r²SCAN predicts that orthorhombic Ag4AuZn (space group Amm2) has an enthalpy of formation of -0.03 eV per atom. r2SCAN with HSE06 band edges gives H in an interstitial position in thortveitite-type Sc2Ge2O7 (space group C2/m) (remark: The perfect crystal gains by a distortion that a defect or a carrier set off in another calculation, so it is probably unstable at 0 K, and these numbers are for the undistorted form) a trap level Et − Ev (1−/1+) of 4.26 eV and a trap depth Ec − Et (1−/1+) of 2.08 eV. rMS-RPBEl predicts that cubic Ti6IrSb (space group Pm-3) has a near-Fermi-level density of states (DOS, window half-width ≈ 0.4 eV) of 1.215 states/eV per atom. HSE06+D3(BJ) predicts that monoclinic C10H10F4N2Zn (space group P21/c) has an enthalpy of formation of -0.52 eV per atom. r2SCAN and HSE06 predicts that CuSbF7 (space group Imma) has a low-frequency dielectric constant of 4.2. r²SCAN gives tetragonal ScRuSbO6 (space group P42nm) (at T = 600 K) a 3rd-order/2nd-order force ratio in percent for thermal displacements with classical statistics of 19, a percentage share of four-phonon interactions in the scattering of heat-conducting phonons of 6 and a tunnelling contribution as a percentage of thermal conductivity of 7. GGA-PBEsol predicts that γ′-Ni4N has a net spin moment of 0.27 μ_B/atom. GGA-PBEsol gives monoclinic V3CoIr2 (space group C2/m) a near-Fermi-level density of states (DOS, window half-width ≈ 0.4 eV) of 1.129 states/eV per atom, a Voigt–Reuss–Hill shear modulus of 109.6 GPa, a polycrystalline Young's modulus (Hill) of 290.8 GPa, a highest Γ-point phonon frequency of the simulation cell of 262.9 cm-1, a ν_VRH of 0.327 and a vL (polycrystal) of 5.747 km s⁻¹. TM gives P-site S (next to 4 Nb, 4 P and 1 Ta) in tetragonal TaNbSi2P2 (space group P4mm) (1 out of 16) a near-Fermi-level density of states (DOS, window half-width ≈ 0.4 eV) of 0.241 states/eV per atom. r²SCAN gives trigonal Zn32Ta15SbO72 (space group P3) an enthalpy of formation of -2.25 eV per atom. r2SCAN+rVV10 gives BiAsSe (space group Pnma) an enthalpy of formation of -0.19 eV per atom. r2SCAN+rVV10 predicts that a 2D form of SnSeTe (ε_biax = +1% in plane) has an IP of 5.73 eV.